DFT results

Task: estimate the EAM (force field) result for MoTa2Zr (P4/mmm, No. 123) (remark: doubtful: it relaxed to a cell whose proportions differ from the given one's by over 8%).
Answer: volume of the conventional unit cell (4 atoms) 72.73 Å³

Task: estimate the r2SCAN+U result for Mn7Si3O14 (P2_1, No. 4).
Answer: conventional cell volume (Z = 2) 550.1 Å³

Task: estimate the GGA-PBEsol result for NbHfBa2O6 (Fm-3m, No. 225).
Answer: cell volume (Z = 4) 557.2 Å³

Q: What does AM05 give for Pd2CaP2 (Fmmm, No. 69)?
A: The unit cell volume (Z = 4) is 326.9 Å³.

Task: estimate the r2SCAN meta-GGA result for Pd2CuGa (P4/mmm).
Answer: cell volume V 55.00 Å³ and number of atoms in the cell 4

Q: What does optB86b-vdW give for antifluorite diberyllium boride (Fm-3m, No. 225)?
A: The unit cell volume is 95.40 Å³ and the number of atoms in the cell is 12.

Q: What does rVV10 give for C6H6N2O4S (Cc, No. 9)?
A: The volume of the conventional unit cell is 764.2 Å³, the number of atoms in the cell is 76 and the volume per atom is 10.06 Å³.

Q: What does r2SCAN meta-GGA give for HfNaKF6 (P-31c, No. 163)?
A: The volume of the conventional unit cell is 313.9 Å³ and the number of atoms in the cell is 18.

Q: What does r2SCAN meta-GGA give for L10 MnRh (P4/mmm)?
A: The conventional cell volume (Z = 1) is 27.98 Å³ and the volume per atom is 13.99 Å³.

Task: estimate the LDA+U result for TiMg6O8 (Fm-3m, No. 225).
Answer: volume of the unit cell 581.5 Å³, number of formula units Z 4 and volume per atom 9.691 Å³

Task: estimate the HSE06+D3 result for SnPtO4 (C2/m).
Answer: volume of the conventional unit cell 148.0 Å³, number of atoms in the cell 12 and volume per atom 12.34 Å³

Task: estimate the PET-OMat-S (machine-learned potential) result for Fe4C (P-43m).
Answer: cell volume V 55.55 Å³ and number of atoms in the cell 5

Task: estimate the r2SCAN meta-GGA result for Hf3Ba3As2P4 (P-1, No. 2).
Answer: unit-cell volume (12 atoms) 302.9 Å³

Task: estimate the r2SCAN meta-GGA result for IrPdSbO6 (P-31c, No. 163).
Answer: unit cell volume (18 atoms) 208.3 Å³

Task: estimate the r2SCAN meta-GGA result for TbPtGe2 (Immm).
Answer: unit cell volume 618.2 Å³ and number of formula units Z 8

Q: What does r2SCANh give for InBa2LiO4 (I-4, No. 82)?
A: The cell volume is 267.4 Å³, the number of formula units Z is 2 and the volume per atom is 16.71 Å³.

Task: estimate the PET-OMat-S (machine-learned potential) result for L12 PdNi3.
Answer: unit-cell volume (Z = 1) 47.99 Å³ and volume per atom 12.00 Å³

Q: What does GGA-PBEsol give for MoNbN2 (P-6m2, No. 187)?
A: The unit cell volume (4 atoms) is 41.07 Å³ and the volume per atom is 10.27 Å³.

Q: What does SevenNet-l3i5 (machine-learned potential) give for FeRhMnHf (F-43m, No. 216)?
A: The cell volume is 238.4 Å³, the number of formula units Z is 4 and the volume per atom is 14.90 Å³.

Q: What does DFT-LDA give for Ni4YGe (Cmmm, No. 65)?
A: The conventional cell volume (12 atoms) is 157.6 Å³.

Task: estimate the GGA-PBEsol result for RuTi6TeSe (P-6, No. 174).
Answer: volume of the conventional unit cell (Z = 1) 148.2 Å³

Task: estimate the GGA-PBEsol result for PbPt2O3 (Cmmm).
Answer: cell volume (12 atoms) 181.2 Å³

Task: estimate the PET-OMat-S (machine-learned potential) result for SiGe9 (Imm2, No. 44).
Answer: conventional cell volume 470.5 Å³, number of formula units Z 2 and volume per atom 23.53 Å³

Task: estimate the GGA-PBEsol result for Ta3ZrMg5 (C2, No. 5).
Answer: unit cell volume (18 atoms) 363.7 Å³